Computed values

Within r2SCAN, cubic Nb4O12Sr3 (space group Im-3, cubic) (remark: metallic, and in good metals electrons carry most of the heat) is found to have a bulk/shear modulus ratio of 1.76, a speed of sound (longitudinal) of 7.78 km s⁻¹, a shear sound velocity of 4.42 km s⁻¹, an average acoustic velocity of 4.92 km s⁻¹, a Debye temperature T_D of 616 K and an amorphous limit of the lattice thermal conductivity of 1.6 W m-1 K-1.
Within r2SCAN+rVV10, orthorhombic In5P3Te3 (space group Pmm2, orthorhombic) is found to have a bulk/shear modulus ratio of 1.98, a speed of sound (longitudinal) of 3.81 km s⁻¹, a shear sound velocity of 2.09 km s⁻¹, an average acoustic velocity of 2.33 km s⁻¹, a Debye temperature T_D of 224 K and an amorphous limit of the lattice thermal conductivity of 0.46 W m-1 K-1.
Within r2SCAN, triclinic Ca5Mo2N7 (space group P-1, triclinic) is found to have a bulk/shear modulus ratio of 2.02, a speed of sound (longitudinal) of 6.15 km s⁻¹, a shear sound velocity of 3.35 km s⁻¹, an average acoustic velocity of 3.74 km s⁻¹, a Debye temperature T_D of 445 K and an amorphous limit of the lattice thermal conductivity of 1.1 W m-1 K-1.
cubic AgNi3O (space group Pm-3m, cubic) was studied in r2SCAN (remark: metallic, and in good metals electrons carry most of the heat), where its bulk/shear modulus ratio equals 2.64, its speed of sound (longitudinal) equals 5.18 km s⁻¹, its shear sound velocity equals 2.60 km s⁻¹, its average acoustic velocity equals 2.91 km s⁻¹, its Debye temperature T_D equals 386 K and its amorphous limit of the lattice thermal conductivity equals 1.1 W m-1 K-1.
Within r2SCAN+U, trigonal F6Mn2Sn (space group P-31m, trigonal) is found to have a bulk/shear modulus ratio of 3.35, a speed of sound (longitudinal) of 4.69 km s⁻¹, a shear sound velocity of 2.17 km s⁻¹, an average acoustic velocity of 2.44 km s⁻¹, a Debye temperature T_D of 294 K and an amorphous limit of the lattice thermal conductivity of 0.82 W m-1 K-1.
Within r2SCAN, tetragonal Ca2LaRuSr (space group P4/mmm, tetragonal) (remark: metallic, and in good metals electrons carry most of the heat) is found to have a bulk/shear modulus ratio of 2.01, a speed of sound (longitudinal) of 3.65 km s⁻¹, a shear sound velocity of 2.00 km s⁻¹, an average acoustic velocity of 2.23 km s⁻¹, a Debye temperature T_D of 200 K and an amorphous limit of the lattice thermal conductivity of 0.39 W m-1 K-1.
Sc3SeS3 (space group I4132) was studied in r2SCAN (remark: metallic, and in good metals electrons carry most of the heat), where its bulk/shear modulus ratio equals 1.57, its speed of sound (longitudinal) equals 6.08 km s⁻¹, its shear sound velocity equals 3.57 km s⁻¹, its average acoustic velocity equals 3.96 km s⁻¹, its Debye temperature T_D equals 426 K and its amorphous limit of the lattice thermal conductivity equals 0.96 W m-1 K-1.
Within r2SCAN, rhombohedral CN4Y5 (space group R-3m, rhombohedral) (remark: metallic, and in good metals electrons carry most of the heat) is found to have a bulk/shear modulus ratio of 1.43, a speed of sound (longitudinal) of 7.37 km s⁻¹, a shear sound velocity of 4.43 km s⁻¹, an average acoustic velocity of 4.90 km s⁻¹, a Debye temperature T_D of 591 K and an amorphous limit of the lattice thermal conductivity of 1.5 W m-1 K-1.
orthorhombic AsIrS (space group Pmn21, orthorhombic) was studied in r2SCAN, where its bulk/shear modulus ratio equals 1.63, its speed of sound (longitudinal) equals 5.66 km s⁻¹, its shear sound velocity equals 3.29 km s⁻¹, its average acoustic velocity equals 3.65 km s⁻¹, its Debye temperature T_D equals 423 K and its amorphous limit of the lattice thermal conductivity equals 1.0 W m-1 K-1.
Within r2SCAN, Lu2MnS4 (space group Fd-3m) is found to have a bulk/shear modulus ratio of 2.45, a speed of sound (longitudinal) of 4.47 km s⁻¹, a shear sound velocity of 2.30 km s⁻¹, an average acoustic velocity of 2.57 km s⁻¹, a Debye temperature T_D of 269 K and an amorphous limit of the lattice thermal conductivity of 0.62 W m-1 K-1.
Within r2SCAN, orthorhombic SSnZr3 (space group Pnma, orthorhombic) (remark: metallic, and in good metals electrons carry most of the heat) is found to have a bulk/shear modulus ratio of 2.01, a speed of sound (longitudinal) of 5.49 km s⁻¹, a shear sound velocity of 3.00 km s⁻¹, an average acoustic velocity of 3.35 km s⁻¹, a Debye temperature T_D of 363 K and an amorphous limit of the lattice thermal conductivity of 0.85 W m-1 K-1.
Within r2SCAN, MnPd5 (space group P-62m) (remark: metallic, and in good metals electrons carry most of the heat) is found to have a bulk/shear modulus ratio of 3.27, a speed of sound (longitudinal) of 4.67 km s⁻¹, a shear sound velocity of 2.18 km s⁻¹, an average acoustic velocity of 2.45 km s⁻¹, a Debye temperature T_D of 296 K and an amorphous limit of the lattice thermal conductivity of 0.83 W m-1 K-1.